First-principles data

Task: estimate the r2SCAN result for tetragonal Ag$_5$Mg$_4$Sr in P4/mmm, no. 123.
Answer: conventional cell volume (10 atoms) 200.4 Å³

Q: What does r2SCAN give for tetragonal Ir$_4$LaCaAs$_4$ in P4/mmm, no. 123?
A: The unit cell volume (10 atoms) is 193.5 Å³.

Task: estimate the r2SCAN result for tetragonal BiCdSrH in P4/nmm, no. 129.
Answer: unit-cell volume (8 atoms) 194.4 Å³ and volume per atom 24.30 Å³

Q: What does PET-OMat-S+D3(BJ) (machine-learned potential) give for tetragonal Mg$_2$BaSb$_2$ in I4/mmm, no. 139?
A: The unit cell volume is 297.8 Å³ and the number of atoms in the cell is 10.

Q: What does vdW-DF3-opt2 give for triclinic GeSi$_{16}$Se$_{15}$S$_{16}$ in P1, no. 1?
A: The unit cell volume is 1170 Å³ and the number of atoms in the cell is 48.

Q: What does r2SCAN give for monoclinic ZrSiN$_2$O in P2$_1$, no. 4?
A: The conventional cell volume is 156.9 Å³, the number of atoms in the cell is 10 and the volume per atom is 15.69 Å³.

Q: What does HSE06+D3 give for tetragonal CO$_2$ (carbon dioxide) in P4$_2$/mnm, no. 136?
A: The unit cell volume is 90.64 Å³ and the number of atoms in the cell is 6.

Task: estimate the r2SCAN result for rhombohedral GaPdRu$_2$Sc$_4$ in R$\bar{3}$m, no. 166.
Answer: cell volume (hexagonal axes) 411.4 Å³ and number of atoms in the cell 24

Task: estimate the r2SCAN result for Ca2ZrTiN4 in P4mm.
Answer: cell volume 118.0 Å³ and number of atoms in the cell 8

Q: What does PBEsol give for monoclinic MnTaTi$_4$ in C2/m, no. 12?
A: The conventional cell volume is 184.7 Å³ and the number of atoms in the cell is 12.

Task: estimate the r²SCAN+rVV10 result for RbTlNpBr6 in P-31c.
Answer: cell volume V (Z = 2) 703.6 Å³

Task: estimate the r2SCAN result for monoclinic In$_3$Au$_2$CoNi$_4$ in Pm, no. 6.
Answer: volume of the conventional unit cell 161.8 Å³ and number of formula units Z 1

Q: What does EAM (force field) give for rhombohedral AlCu$_3$Pt in R3m, no. 160?
A: The unit-cell volume (hexagonal axes, 15 atoms) is 197.3 Å³.

Q: What does MACE-MPA-0 (machine-learned potential) give for rhombohedral ordered In$_{0.6}$Ga$_{0.4}$P$_{0.2}$Sb$_{0.8}$ in R3m, no. 160?
A: The unit cell volume (hexagonal axes) is 944.2 Å³ and the number of atoms in the cell is 30.

Task: estimate the PBEsol result for tetragonal Ir$_4$V$_3$Nb in I4/mmm, no. 139.
Answer: unit cell volume 224.5 Å³, number of formula units Z 2 and volume per atom 14.03 Å³

Task: estimate the PBEsol result for tetragonal Mo$_3$Ti$_5$ in P4/mmm, no. 123.
Answer: volume of the conventional unit cell 126.1 Å³, number of atoms in the cell 8 and volume per atom 15.76 Å³

Task: estimate the PBEsol result for orthorhombic SrZrO$_3$ (strontium zirconium trioxide) in Imma, no. 74.
Answer: volume of the conventional unit cell (20 atoms) 274.1 Å³

Task: estimate the r2SCAN result for Ca3Ni4Al4 in I-43m.
Answer: conventional cell volume (Z = 2) 400.0 Å³

Task: estimate the r²SCAN+rVV10 result for Zn4As2Se in P4/mmm.
Answer: unit-cell volume (7 atoms) 170.5 Å³

Task: estimate the MACE-MPA-0 (machine-learned potential) result for trigonal AgPt$_2$ in P$\bar{3}$m1, no. 164.
Answer: cell volume (Z = 1) 48.68 Å³

Task: estimate the r²SCAN+D3(BJ)-ATM+SOC result for Cd4Sb2S in I4/mmm.
Answer: volume of the unit cell (14 atoms) 382.3 Å³

Task: estimate the PBE result for cubic ordered Na$_{0.5}$Li$_{0.5}$V$_2$O$_4$ in F$\bar{4}$3m, no. 216.
Answer: cell volume (56 atoms) 597.1 Å³

Q: What does r2SCAN give for Mn2Al5Ga in Pbam (remark: not the ground state)?
A: The unit cell volume is 237.8 Å³ and the number of formula units Z is 2.

Q: What does r²SCAN+rVV10 give for hexagonal Ni$_{27}$Sm$_{12}$Sb$_{20}$ in P$\bar{6}$, no. 174?
A: The unit-cell volume is 1110 Å³ and the number of atoms in the cell is 59.